We ran vdW-DF-C09 on Ni3Zn3Ge (R-3m) (remark: doubtful) and found that its density of states within about 0.2 eV of the Fermi energy is 0.472 states/eV per atom.
When Nb2VNi (Ama2) (-1.6% uniaxial deformation along [010]) is calculated with PBEsol, the density of states within about 0.2 eV of the Fermi energy is 1.330 states/eV per atom, the total energy per atom referenced to zero strain is 2.408 meV per atom and the uniaxial normal stress (compression negative) is -3.361 GPa.
When Ba2TiTaO6 (Fm-3m) is calculated with HSE06, the density of states within about 0.2 eV of the Fermi energy is 0.169 states/eV per atom.
When WNb3C4 (P-6m2) is calculated with r2SCAN, the density of states within about 0.2 eV of the Fermi energy is 0.690 states/eV per atom.
When α-ThSi2-type lanthanum digermanide is calculated with TPSS, the density of states within about 0.2 eV of the Fermi energy is 0.365 states/eV per atom.
We ran r²SCAN+rVV10 on Ti3V2N4 (C2/m) (12 GPa) and found that its density of states within about 0.2 eV of the Fermi energy is 0.253 states/eV per atom.
When CuRu4Ni3 (P2/m) is calculated with LDA (remark: doubtful: the average over energy may be far from the value at the Fermi level itself, and can even change the other way), the density of states within about 0.2 eV of the Fermi energy is 1.254 states/eV per atom.
We ran WC on TiNbAl (P63/mmc) and found that its density of states within about 0.2 eV of the Fermi energy is 0.472 states/eV per atom.
When Sn2HgSeTe2 (Imm2) is calculated with AM05, the density of states within about 0.2 eV of the Fermi energy is 0.437 states/eV per atom.
When Ti2VC3 (P-3m1) is calculated with revTPSS, the density of states within about 0.2 eV of the Fermi energy is 0.335 states/eV per atom.
When Ta2CdBr6 (C2/m) is calculated with SOGGA, the density of states within about 0.2 eV of the Fermi energy is 0.262 states/eV per atom.
We ran HISS on the (110) face of Sc2ZnGa (Fm-3m) (film thickness 7.0 Å) and found that its density of states within about 0.2 eV of the Fermi energy is 0.542 states/eV per atom.
When LaYInZn (F-43m) is calculated with PBEsol, the density of states within about 0.2 eV of the Fermi energy is 0.907 states/eV per atom and the average Fermi velocity is 2.538 10⁵ m/s.
We ran optPBE-vdW on Ti4CuInN2 (P-6m2) and found that its density of states within about 0.2 eV of the Fermi energy is 0.673 states/eV per atom.
We ran LDA on GaAl3PSb3 (R3m) and found that its density of states within about 0.2 eV of the Fermi energy is 0.040 states/eV per atom.
When CsTmS2 (P63/mmc) is calculated with PBEsol+D3(BJ)+U, the density of states within about 0.2 eV of the Fermi energy is 1.413 states/eV per atom, the spin polarisation of the electronic states near the Fermi level is -68.22 % and the maximum spin magnetic moment on a single atom is 1.619 μB.